Hf₆CuIn₂ in P-62m
functional: r²SCAN
volume of the unit cell (9 atoms): 188.6 Å³
volume per atom: 20.96 Å³

Mn2FeNi in P4mm
functional: r²SCAN
volume of the unit cell (Z = 1): 50.96 Å³
volume per atom: 12.74 Å³

TiO₂ in P3₁21
functional: Buckingham (force field)
volume of the unit cell (Z = 3): 192.6 Å³

InGaSb₂O₈ in P-1
functional: MACE-MPA-0 (machine-learned potential)
volume of the unit cell (12 atoms): 143.3 Å³

Mg4TeSe3 in P63mc
functional: r²SCAN
volume of the unit cell: 446.8 Å³
number of formula units Z: 2

GeSe₂ in Fdd2
functional: PBEsol
volume of the unit cell (Z = 8): 641.1 Å³

LaAl₃C₃ in P6₃mc
functional: r²SCAN
volume of the unit cell (14 atoms): 189.1 Å³
volume per atom: 13.51 Å³

MnFe₂PtNi₂ in P4mm
functional: PBEsol
remark: doubtful
volume of the unit cell (6 atoms): 71.63 Å³

Ti₅Pd₃ in P4/mmm
functional: PET-OMat-S (machine-learned potential)
volume of the unit cell: 128.7 Å³
number of atoms in the cell: 8
volume per atom: 16.09 Å³

Sc₅In₃N₈ in Pmm2
functional: PBE
volume of the unit cell: 193.7 Å³
number of formula units Z: 1

RbNaS in P4/nmm
functional: r²SCAN
volume of the unit cell (Z = 2): 166.8 Å³

NbMo₄ in C2/m
functional: MACE-MPA-0 (machine-learned potential)
volume of the unit cell (10 atoms): 161.5 Å³

Pb₃Hg₃S₂Se₄ in P4mm
functional: WC
volume of the unit cell: 300.6 Å³
number of atoms in the cell: 12
volume per atom: 25.05 Å³

Te in Pm-3m
functional: PBEsol
volume of the unit cell: 31.30 Å³
number of atoms in the cell: 1
volume per atom: 31.30 Å³

Na2TiSe3 in C2/m
functional: r²SCAN+rVV10
volume of the unit cell (Z = 4): 529.2 Å³
volume per atom: 22.05 Å³

Cr3TiS6 in P-31c
functional: r²SCAN
volume of the unit cell (20 atoms): 358.6 Å³
volume per atom: 17.93 Å³

ordered Cd₀.₅Mg₀.₅Se in Cmc2₁
functional: PBEsol
volume of the unit cell (16 atoms): 405.0 Å³
volume per atom: 25.32 Å³

SrAuTeF in P4/nmm
functional: r²SCAN
volume of the unit cell: 178.9 Å³
number of formula units Z: 2

PbZnSSe in Pmm2
functional: PET-OMat-S (machine-learned potential)
volume of the unit cell: 107.0 Å³
number of atoms in the cell: 4

rock-salt ZrN
functional: PET-OMat-S (machine-learned potential)
volume of the unit cell (8 atoms): 97.07 Å³

Zn₂HgAsI₃ in Pm
functional: LDA
volume of the unit cell: 225.6 Å³
number of formula units Z: 1

MgZn₅STe₃Se₂ in Pm
functional: r²SCAN
volume of the unit cell: 307.2 Å³
number of formula units Z: 1
volume per atom: 25.60 Å³

TaCu in R-3m
functional: ADP (force field)
remark: doubtful: it relaxed to a cell whose proportions differ from the given one's by over 8%
volume of the unit cell (hexagonal axes): 96.19 Å³
number of atoms in the cell: 6

AgInTe₂O₈ in C2/m
functional: PBEsol
volume of the unit cell: 385.6 Å³
number of formula units Z: 2

AlSbSiB₃N₃Te in P3
functional: r²SCAN+rVV10
volume of the unit cell (10 atoms): 189.0 Å³

YCoBi2 in P4/nmm
functional: MACE-MPA-0 (machine-learned potential)
volume of the unit cell: 190.9 Å³
number of formula units Z: 2

Li₂CuO₂ in C2/m
functional: r²SCAN
volume of the unit cell (10 atoms): 91.30 Å³
volume per atom: 9.130 Å³

Au₂PdInSn₄ in P2/m
functional: PET-OMat-S (machine-learned potential)
volume of the unit cell: 196.1 Å³
number of atoms in the cell: 8

W2V3C5 in P-6m2
functional: PBEsol
volume of the unit cell (Z = 1): 95.72 Å³

SnGe in F-43m
functional: PBEsol
volume of the unit cell: 228.4 Å³
number of formula units Z: 4
volume per atom: 28.56 Å³

Zr₄PdPt₃Ge₄ in P-43m
functional: AM05
volume of the unit cell: 228.8 Å³
number of formula units Z: 1
volume per atom: 19.06 Å³

NbTa3P4 in Pm
functional: PBEsol
volume of the unit cell (8 atoms): 126.1 Å³